DFT results

1. La₃Ni₄Ga₂ [C2/m, monoclinic]: r2SCAN S_vib at 50 K 55.8 J/(mol K), S_vib at 100 K 153.0 J/(mol K), S_vib at 200 K 287.1 J/(mol K), S_vib at 298 K 371.7 J/(mol K), S_vib at 600 K 526.5 J/(mol K), S_vib at 1000 K 639.9 J/(mol K)
2. ZrB12 [Fm-3m]: r2SCAN S_vib at 50 K 4 J/(mol K), S_vib at 100 K 18 J/(mol K), S_vib at 200 K 64 J/(mol K), S_vib at 298 K 116 J/(mol K), S_vib at 600 K 268 J/(mol K), S_vib at 1000 K 412 J/(mol K)
3. Li(H2SeO3)(HSeO3) [Pc]: r2SCAN S_vib at 50 K 19 J/(mol K), S_vib at 100 K 61 J/(mol K), S_vib at 200 K 140 J/(mol K), S_vib at 298 K 206 J/(mol K), S_vib at 600 K 355 J/(mol K), S_vib at 1000 K 485 J/(mol K)
4. CdZnTeSe [R3m, rhombohedral]: r²SCAN+rVV10 S_vib at 50 K 30.4 J/(mol K), S_vib at 100 K 71.2 J/(mol K), S_vib at 200 K 129.6 J/(mol K), S_vib at 298 K 167.2 J/(mol K), S_vib at 600 K 235.6 J/(mol K), S_vib at 1000 K 286.4 J/(mol K)
5. Li₂PbO₃ [C2/c, monoclinic]: r2SCAN S_vib at 50 K 10.2 J/(mol K), S_vib at 100 K 35.4 J/(mol K), S_vib at 200 K 90.6 J/(mol K), S_vib at 298 K 135.6 J/(mol K), S_vib at 600 K 229.8 J/(mol K), S_vib at 1000 K 303.6 J/(mol K)
6. Pb2HgO2Cl2 [C2/m]: r²SCAN+rVV10 S_vib at 50 K 53.9 J/(mol K), S_vib at 100 K 120.4 J/(mol K), S_vib at 200 K 212.1 J/(mol K), S_vib at 298 K 273.0 J/(mol K), S_vib at 600 K 389.2 J/(mol K), S_vib at 1000 K 476.7 J/(mol K)
7. Sr2FeUO6 [P21/c]: r²SCAN+U S_vib at 50 K 20 J/(mol K), S_vib at 100 K 70 J/(mol K), S_vib at 200 K 170 J/(mol K), S_vib at 298 K 247 J/(mol K), S_vib at 600 K 405 J/(mol K), S_vib at 1000 K 529 J/(mol K)
8. Sr₂Ga₂S₅ [Pbca, orthorhombic]: r2SCAN S_vib at 50 K 30.6 J/(mol K), S_vib at 100 K 94.5 J/(mol K), S_vib at 200 K 205.2 J/(mol K), S_vib at 298 K 283.5 J/(mol K), S_vib at 600 K 432.9 J/(mol K), S_vib at 1000 K 545.4 J/(mol K)
9. Cs₃Tb₂Br₉ [R3̄c, rhombohedral]: r²SCAN+rVV10 S_vib at 50 K 185 J/(mol K), S_vib at 100 K 368 J/(mol K), S_vib at 200 K 591 J/(mol K), S_vib at 298 K 725 J/(mol K), S_vib at 600 K 967 J/(mol K), S_vib at 1000 K 1145 J/(mol K)
10. ordered Hf₀.₅Ti₀.₅S₂ [C2/m, monoclinic]: r²SCAN+rVV10 S_vib at 50 K 9.0 J/(mol K), S_vib at 100 K 25.8 J/(mol K), S_vib at 200 K 59.4 J/(mol K), S_vib at 298 K 84.9 J/(mol K), S_vib at 600 K 134.1 J/(mol K), S_vib at 1000 K 171.6 J/(mol K)
11. sanguite (KCuCl3) [P21/c]: r²SCAN+rVV10 S_vib at 50 K 27.5 J/(mol K), S_vib at 100 K 73.5 J/(mol K), S_vib at 200 K 142.5 J/(mol K), S_vib at 298 K 188.0 J/(mol K), S_vib at 600 K 272.5 J/(mol K), S_vib at 1000 K 336.0 J/(mol K)
12. Sc4Ru7Ge6 [Im-3m]: r2SCAN S_vib at 50 K 39 J/(mol K), S_vib at 100 K 162 J/(mol K), S_vib at 200 K 382 J/(mol K), S_vib at 298 K 537 J/(mol K), S_vib at 600 K 823 J/(mol K), S_vib at 1000 K 1037 J/(mol K)